Sn4As7N [R3] / HSEsol / unit-cell volume (hexagonal axes) 776.4 Å³ / number of atoms in the cell 36
RuNiY6 [Pmc21] / r2SCAN / unit-cell volume (Z = 2) 429.0 Å³ / volume per atom 26.81 Å³
TiHfC [R3m] / PET-OMat-S (machine-learned potential) / unit-cell volume (hexagonal axes) 133.6 Å³ / number of atoms in the cell 9
Al3Ni2Ru [P-3m1] / SevenNet-l3i5 (machine-learned potential) / unit-cell volume 75.18 Å³ / number of atoms in the cell 6
FeCoNi3 [R3m] / PBEsol / unit-cell volume (hexagonal axes, 15 atoms) 158.1 Å³
Ga2NP [P-4m2] / MACE-MPA-0 (machine-learned potential) / unit-cell volume (4 atoms) 64.38 Å³
K2TaSBr5 [I4mm] / PET-OMAD-S (machine-learned potential) / unit-cell volume (Z = 2) 543.0 Å³
Bi2ScZr3La4Sb2 [C2] / PBEsol / unit-cell volume 667.5 Å³ / number of atoms in the cell 24